{"compound": "ordered Ge0.125Si0.875", "space_group": "P-43m, No. 215", "system": "ε_[111] = +2.4%, uniaxial", "method": "DFT (PBEsol)", "calculated direct gap Eg,dir [eV]": 0.187}
{"compound": "AlSe2", "space_group": "P-1, No. 2", "method": "HSE12s", "calculated direct gap Eg,dir [eV]": 1.935}